Simulation summary

formula; symmetry; theory; imaginary part of the interband dielectric function at 0.5 eV; imaginary part of the interband dielectric function at 0.75 eV; imaginary part of the interband dielectric function at 1 eV; imaginary part of the interband dielectric function at 1.25 eV; imaginary part of the interband dielectric function at 1.5 eV; imaginary part of the interband dielectric function at 2 eV
Hf2Ni2Pd2InAl; P-4m2, #115; r²SCAN; 52; 40; 40; 21; 13; 11